- K2CrBr4 (P4/mmm): r2SCAN+U+rVV10 largest sphere-integrated spin magnetic moment 3.51 μB
- CrCo5 (P4/mmm): PBEsol enthalpy of formation 0.0 eV per atom
- NiZn8Ga2 (C2/m): r2SCAN enthalpy of formation 0.0 eV per atom
- WPtCu (P-6m2): r2SCAN (remark: doubtful: the k-mesh, or the interpolation on it, may be too coarse) 300 K lattice-scattering resistivity in the basal plane 22.31 μΩ cm, phonon-limited electrical resistivity ρc at 300 K 13.84 μΩ cm, electron-phonon mass enhancement parameter λ 0.385, electronic MFP λe (T = 300 K) 7.019 nm